First-principles data

crystal & symmetry & case & functional & computed band gap [eV] \\
\hline
trigonal Ti$_{5}$Mo & P$\bar{3}$m1, No. 164 & - & DFT (r2SCAN) & 0.00 \\
tetragonal NiAu$_{3}$ & P4/mmm, No. 123 & - & hybrid DFT (HSE06) & 0.00 \\
NiPt3Si8 & Pm-3m & - & hybrid DFT (HSE06) & 0.00 \\
orthorhombic AgTe$_{5}$ & Cmcm, No. 63 & - & r2SCAN+rVV10 & 0.00 \\
orthorhombic Ce(NH$_{3}$)$_{6}$(BH$_{4}$)$_{3}$ & P2$_{1}$2$_{1}$2, No. 18 & - & r2SCAN+rVV10 & 1.09 \\
rhombohedral MnTiCl$_{6}$ & R$\bar{3}$, No. 148 & under +1.12% shear between [11$\bar{2}$0] and [0001] & hybrid DFT (HSE06) & 2.80 \\
hexagonal Ca$_{2}$Cu$_{2}$AsSb & P$\bar{6}$m2, No. 187 & -2.4% biaxial strain parallel to (10$\bar{1}$0) & optB86b-vdW & 0.00 \\
monoclinic K$_{2}$NbBr$_{4}$Cl$_{2}$ & C2/m, No. 12 & - & hybrid DFT (HSE06) & 1.65 \\
Hg2ZnSeTe2 & P3m1 & - & r2SCANh & 0.16 \\
orthorhombic BaRhF$_{5}$ & P2$_{1}$2$_{1}$2$_{1}$, No. 19 & - & hybrid DFT (HSE06) & 4.08 \\
Rb2CuCl4 & Cmce & - & hybrid DFT (HSE06) & 2.46 \\
tetragonal Fe$_{6}$GaGe & P4/mmm, No. 123 & +3% biaxial strain parallel to (001), zero out-of-plane strain & rSCAN & 0.00 \\